MACE-MPA-0 (machine-learned potential) gives Mn2LuSi2 (space group No. 139) a conventional cell volume of 152.0 Å³ and a number of formula units Z of 2. r²SCAN gives CsK2SbO4 (space group No. 82) a unit cell volume of 359.5 Å³ and a number of atoms in the cell of 16. r²SCAN gives hafnium mononitride (space group No. 194) a volume of the unit cell (Z = 4) of 94.40 Å³. r²SCAN predicts that CuRuNb (space group No. 107) has a unit cell volume (Z = 2) of 87.33 Å³ and a volume per atom of 14.56 Å³.